First-principles data

HSEsol run on vacancy-ordered double perovskite Cs2SnI6 finished: formation energy from the elements = -1.0 eV atom⁻¹
r2SCAN meta-GGA run on Sr2MoOS3 in P1, #1 finished: formation energy from the elements = -2.0 eV atom⁻¹
r2SCAN meta-GGA run on KNa2CuO2 in I4mm, #107 finished: formation energy from the elements = -1.2 eV atom⁻¹
PET-OMAD-S (machine-learned potential) run on TaVB4 in P6/mmm finished: formation energy from the elements = -0.7 eV atom⁻¹
r2SCAN meta-GGA run on Co2Ni4B in P2_1/c, #14 finished: formation energy from the elements = -0.1 eV atom⁻¹
r2SCAN meta-GGA run on Sc2Mg2Hf in R-3m finished: formation energy from the elements = 0.0 eV atom⁻¹
r2SCAN+U run on CoSn(BO3)2 in R-3, #148 finished: formation energy from the elements = -2.2 eV atom⁻¹
HSE06 hybrid DFT run on PbRu2O6 in P-31m finished: formation energy from the elements = -0.8 eV atom⁻¹
PBE+U run on MnPS3 in C2/m, #12 finished: formation energy from the elements = -0.6 eV atom⁻¹
r2SCAN meta-GGA run on double perovskite K2LiInF6 finished: formation energy from the elements = -3.0 eV atom⁻¹
HSE06 hybrid DFT run on MoAgNi2 in I-4m2, #119 finished: formation energy from the elements = 0.5 eV atom⁻¹
PET-MAD-S 1.6 (machine-learned potential) run on Ca2NF in Fd-3m, #227 finished: formation energy from the elements = -2.3 eV atom⁻¹